Calculations on amorphous Hf79La21 oxynitride with 7% N with r²SCAN+rVV10 (remark: a learned potential made the glass; this method failed its lab check; its conductivities tend to be low) yield an Allen–Feldman thermal conductivity κAF at T = 100 K of 0.397 W m⁻¹ K⁻¹, an Allen–Feldman thermal conductivity κAF at T = 150 K of 0.534 W m⁻¹ K⁻¹, an Allen–Feldman thermal conductivity κAF at T = 200 K of 0.636 W m⁻¹ K⁻¹, an Allen–Feldman thermal conductivity κAF at T = 250 K of 0.708 W m⁻¹ K⁻¹, an Allen–Feldman thermal conductivity κAF at T = 400 K of 0.823 W m⁻¹ K⁻¹ and an Allen–Feldman thermal conductivity κAF at T = 500 K of 0.858 W m⁻¹ K⁻¹. Calculations on C2HN3PbS (Pbca) with r²SCAN+rVV10 yield a lead electric field gradient (Vzz) of -10.1 ×10²¹ V/m², an EFG asymmetry parameter η at the Pb site of 0.26, a hydrogen electric field gradient (Vzz) of 2.88 ×10²¹ V/m², an EFG asymmetry parameter η at the H site of 0.07, a magnitude of CQ(H) of 0.199 MHz and a max. NQR freq. (H) of 0.153 MHz. With r2SCAN, we obtain for Ca6In5N (R-3c) a calcium electric field gradient (Vzz) of -2.35 ×10²¹ V/m², an EFG asymmetry parameter η at the Ca site of 0.36, a magnitude of CQ(Ca) of 2.32 MHz, a max. NQR freq. (Ca) of 0.490 MHz, a nitrogen electric field gradient (Vzz) of 0.21 ×10²¹ V/m² and an EFG asymmetry parameter η at the N site of 0.00. With r²SCAN+rVV10, we obtain for TiZr2Se3Te3 (P3m1) a mass density of 5.826 g/cc, an average distance from each atom to its closest neighbor of 2.747 Å, a unit-cell parameter a of 3.803 Å, a cell length c of 19.34 Å and an avg. NN distance at the Ti site (6 neighbors) of 2.614 Å. With r²SCAN+rVV10 with HSE06 band edges, we obtain for lead replacing bismuth in Bi4In2S9 (No. 165) (Wyckoff position 4d (1/3, 2/3, 0.02), most favorable growth conditions for the defect) a formation energy (EF = Eg/2) of 0.10 eV. Calculations on Ag2ZnAuF6 (P-1) with r2SCAN yield an n-type DOS effective mass of 4.0 mₑ, an electron effective density of states (Nc) at 300 K of 2e+20 cm^-3, an E(next same-spin CB) − E(lowest CB) of 0.68 eV, a hole effective mass mp* of 6.9 mₑ, a hole DOS effective mass of 8.1 mₑ and a Nv at 300 K of 5.8e+20 cm^-3. Calculations on Fe4CoB2P (No. 140) with r2SCAN yield a lightness (L*) of 77, a redness (a*) of -1, a CIE 1976 b* coordinate of 4 and a CIELAB chroma C* of 4. With HSEsol+SOC, we obtain for HfPd2In (P4/mmm) (-0.8% biaxial strain in the (001) plane) an average DOS within approximately ±0.2 eV of the Fermi level of 0.325 states/eV per atom, a mean carrier speed at the Fermi energy of 5.593 10⁵ m/s, a strain energy per atom of 1.306 meV/atom and a ⟨σ∥⟩ (tension positive) of -1.729 GPa. With r²SCAN with HSE06 band edges, we obtain for Si on Ti's site in CaTiSiO5 (C2/c) (in the growth that favours it most) an E_form at the VBM (q = +3) of -1.97 eV. Calculations on palladium replacing lead in rock-salt lead monoselenide (1 out of 16) with r²SCAN+rVV10 yield a net magnetic moment of the simulation cell (spin only) of 2 μ_B and a largest on-site spin moment of 0.913 μ_B. Calculations on KV2TeO8 (No. 12) with r2SCAN yield an avg. Bader charge (K) of 0.90 e, an avg. Bader charge (V) of 2.24 e, an avg. Bader charge (Te) of 3.14 e and an avg. Bader charge (O) of -1.07 e. Calculations on NiPdP (P-62m) with r2SCAN yield an a-axis plasma energy of 4.0 eV and a plasma frequency ωp along c of 4.0 eV.